First-principles data

AlB2N2P in P3m1 was studied in r2SCAN+D3(BJ), where its unit cell volume (Z = 1) equals 54.42 Å³.

SrPdSi3 in I4mm was studied in OFR2, where its unit cell volume (10 atoms) equals 184.1 Å³.

Within r²SCAN, NaLi2Sb in R3m is found to have a unit-cell volume (hexagonal axes) of 300.1 Å³ and a number of atoms in the cell of 12.

Within r²SCAN, Ba2TaMoO6 in P-3m1 is found to have a volume of the conventional unit cell (30 atoms) of 429.0 Å³.

Within r²SCAN, w-BN in P63mc is found to have a volume of the unit cell (Z = 2) of 23.58 Å³.

Within r2SCAN+U, calcite-type FeBO3 in R-3c is found to have a unit cell volume (hexagonal axes, 30 atoms) of 270.3 Å³ and a volume per atom of 9.010 Å³.

Within GGA-PBEsol, SrRh2GeAs in I4mm is found to have a unit-cell volume of 185.6 Å³, a number of formula units Z of 2 and a volume per atom of 18.56 Å³.

Within r2SCAN+rVV10, Au2RuTe3 in P6_3/mmc is found to have a cell volume V (12 atoms) of 319.4 Å³.

Within r²SCAN, ZrAlNb2C3 in Cm is found to have a unit-cell volume of 179.9 Å³, a number of atoms in the cell of 14 and a volume per atom of 12.85 Å³.

Y5Al in C2/m was studied in r²SCAN, where its cell volume V (12 atoms) equals 364.3 Å³.

CaTa2O6 in C2/m was studied in GGA-PBEsol, where its unit cell volume equals 245.9 Å³, its number of atoms in the cell equals 18 and its volume per atom equals 13.66 Å³.

Within GGA-PBEsol, BaCaAg4S4 in C2/m is found to have a volume of the conventional unit cell of 428.8 Å³ and a number of formula units Z of 2.

Ac2MgTiO6 in R-3 was studied in r²SCAN, where its volume of the unit cell (hexagonal axes) equals 380.7 Å³ and its number of atoms in the cell equals 30.

Sc2Zr11Al3 in I4/mmm was studied in r²SCAN, where its cell volume (32 atoms) equals 694.4 Å³.

Within MACE-MPA-0+D3(BJ) (machine-learned potential), C6H2F4O2 in P2_1/c (remark: doubtful: it relaxed to a cell whose proportions differ from the given one's by over 8%) is found to have a unit-cell volume (Z = 2) of 303.1 Å³ and a volume per atom of 10.83 Å³.

ordered Nb3Al0.5Ga0.5 in Pm-3 was studied in GGA-PBEsol, where its cell volume V (8 atoms) equals 134.9 Å³.

fcc Cu was studied in r²SCAN, where its unit cell volume (4 atoms) equals 46.03 Å³.

Within r²SCAN, ZrAsP in P4/nmm is found to have a cell volume of 107.3 Å³ and a number of formula units Z of 2.

Within r2SCAN+U+rVV10, TlNi2GeO3(AsO4) in R-3 is found to have a conventional cell volume (hexagonal axes) of 900.7 Å³ and a number of formula units Z of 6.

Pd2Pt3Au in C2/m was studied in r²SCAN, where its cell volume V equals 372.0 Å³ and its number of formula units Z equals 4.

Within GGA-PBEsol, Zr2S in P-3m1 (remark: doubtful: two programs disagree under PBEsol) is found to have a volume of the conventional unit cell (3 atoms) of 59.11 Å³.

Ta2W2C3N in Fmm2 was studied in GGA-PBE, where its cell volume V equals 349.0 Å³ and its number of formula units Z equals 4.

Ti2Sn in I4/mmm was studied in GGA-PBE, where its unit-cell volume equals 231.8 Å³ and its number of formula units Z equals 4.

Within r²SCAN, LaYC4 in P4/nmm is found to have a volume of the unit cell (Z = 2) of 187.1 Å³.

Pd3Se2 in R32 was studied in r²SCAN, where its unit-cell volume (hexagonal axes) equals 283.6 Å³ and its number of formula units Z equals 3.

Within GGA-PBE, Hf2Nb3 in Fmmm is found to have a unit cell volume (20 atoms) of 392.3 Å³.

Within OFR2, SrNiS3 in P6_3/mmc is found to have a cell volume V (Z = 2) of 196.4 Å³.

Within PET-OMat-S (machine-learned potential), V3W in Immm is found to have a cell volume V (8 atoms) of 112.9 Å³.

Within MACE-MPA-0+D3(BJ) (machine-learned potential), ZrTeSe4 in C2/m is found to have a cell volume of 312.6 Å³ and a number of formula units Z of 2.

Within GGA-PBEsol, Er2MgNi2 in Cmmm is found to have a volume of the unit cell (10 atoms) of 195.8 Å³.

Within SevenNet-l3i5 (machine-learned potential), Cd3Sc3As3SeS2 in Cm is found to have a conventional cell volume of 681.8 Å³ and a number of formula units Z of 2.

Within rSCAN, zinc-blende InP is found to have a volume of the unit cell of 205.0 Å³ and a number of formula units Z of 4.